DFT results

crystal, space group, theory, remark, result
Ag1 Cu5, F-43m, MACE-MPA-0 (machine-learned potential), -, E_f 0.12 eV per atom
tetragonal AgInTe2(110)/tetragonal ZnSnSb2(110) interface, -, r2SCAN+rVV10, not checked against measurements, barrier height for holes going from AgInTe2 to ZnSnSb2 -0.45 eV; barrier height for electrons going from ZnSnSb2 to AgInTe2 -0.12 eV